Sc6Sb3AsSe2 (space group C2/m) by r2SCAN -> reflectance at 450 nm 40 %, reflectance at 550 nm 36 %, reflectance at 633 nm 36 %, reflectance at 650 nm 37 %
La2RhPdP2 (space group P-6m2) by r2SCAN -> reflectance at 450 nm 41 %, reflectance at 550 nm 31 %, reflectance at 633 nm 44 %, reflectance at 650 nm 44 %
Zr3InS (space group C2/m) by r2SCAN -> reflectance at 450 nm 45 %, reflectance at 550 nm 50 %, reflectance at 633 nm 51 %, reflectance at 650 nm 51 %
Sr2CaPdPt6B2 (space group R-3m) by r2SCAN -> reflectance at 450 nm 45 %, reflectance at 550 nm 53 %, reflectance at 633 nm 62 %, reflectance at 650 nm 63 %
YSn2 (space group Cmmm) by r2SCAN -> reflectance at 450 nm 54 %, reflectance at 550 nm 54 %, reflectance at 633 nm 57 %, reflectance at 650 nm 58 %
YZrRh (space group Pnma) by r2SCAN -> reflectance at 450 nm 46 %, reflectance at 550 nm 43 %, reflectance at 633 nm 48 %, reflectance at 650 nm 49 %
Mg2Pt9Ge (space group P4/mmm) by r2SCAN -> reflectance at 450 nm 61 %, reflectance at 550 nm 66 %, reflectance at 633 nm 61 %, reflectance at 650 nm 61 %
Ta6NbW (space group Cmmm) by r2SCAN -> reflectance at 450 nm 46 %, reflectance at 550 nm 42 %, reflectance at 633 nm 47 %, reflectance at 650 nm 49 %
Pd4SnTe5 (space group C2/m) by r2SCAN+rVV10 -> reflectance at 450 nm 56 %, reflectance at 550 nm 60 %, reflectance at 633 nm 60 %, reflectance at 650 nm 60 %
Sm2Pd2Pb (space group P4/mbm) by r2SCAN -> reflectance at 450 nm 52 %, reflectance at 550 nm 46 %, reflectance at 633 nm 48 %, reflectance at 650 nm 49 %
La3Pd8Au (space group R3m) by r2SCAN -> reflectance at 450 nm 51 %, reflectance at 550 nm 53 %, reflectance at 633 nm 52 %, reflectance at 650 nm 53 %
SrLa3Ru (space group Cmmm) by r2SCAN -> reflectance at 450 nm 50 %, reflectance at 550 nm 53 %, reflectance at 633 nm 52 %, reflectance at 650 nm 52 %
LaRh4Bi12 (space group Im-3) by r2SCAN+rVV10 -> reflectance at 450 nm 60 %, reflectance at 550 nm 62 %, reflectance at 633 nm 64 %, reflectance at 650 nm 63 %
La3Ni8In (space group R3m) by r2SCAN -> reflectance at 450 nm 52 %, reflectance at 550 nm 55 %, reflectance at 633 nm 56 %, reflectance at 650 nm 55 %
CaIrGa2Al2 (space group Pmma) by r2SCAN -> reflectance at 450 nm 60 %, reflectance at 550 nm 57 %, reflectance at 633 nm 54 %, reflectance at 650 nm 53 %
BaMgAu2 (space group Pnma) by r2SCAN -> reflectance at 450 nm 50 %, reflectance at 550 nm 55 %, reflectance at 633 nm 65 %, reflectance at 650 nm 65 %
K6InS4 (space group P63mc) by r2SCAN+rVV10 -> reflectance at 450 nm 9 %, reflectance at 550 nm 7 %, reflectance at 633 nm 6 %, reflectance at 650 nm 6 %
Hf2AlSi3 (space group Amm2) by r2SCAN -> reflectance at 450 nm 50 %, reflectance at 550 nm 49 %, reflectance at 633 nm 48 %, reflectance at 650 nm 48 %
YAuSb (space group P3m1) by r2SCAN+rVV10 -> reflectance at 450 nm 41 %, reflectance at 550 nm 45 %, reflectance at 633 nm 43 %, reflectance at 650 nm 43 %
ZrTi2 (space group Cmcm) by r2SCAN -> reflectance at 450 nm 59 %, reflectance at 550 nm 60 %, reflectance at 633 nm 62 %, reflectance at 650 nm 62 %
Ta2FeCo (space group Amm2) by r2SCAN -> reflectance at 450 nm 54 %, reflectance at 550 nm 56 %, reflectance at 633 nm 57 %, reflectance at 650 nm 57 %
YMg2Pd2 (space group I4/mmm) by r2SCAN -> reflectance at 450 nm 51 %, reflectance at 550 nm 61 %, reflectance at 633 nm 75 %, reflectance at 650 nm 76 %
Ag2AuBi (space group Cmcm) by r2SCAN -> reflectance at 450 nm 62 %, reflectance at 550 nm 69 %, reflectance at 633 nm 68 %, reflectance at 650 nm 68 %
ErFe2Ge2 (space group I4/mmm) by r2SCAN -> reflectance at 450 nm 41 %, reflectance at 550 nm 47 %, reflectance at 633 nm 52 %, reflectance at 650 nm 53 %